Simulation summary

When rhombohedral NaNi(CO3)2 (space group R-3) is calculated with HSE06, the size of the largest magnetic moment inside any nickel atomic sphere is 1.54 Bohr magnetons.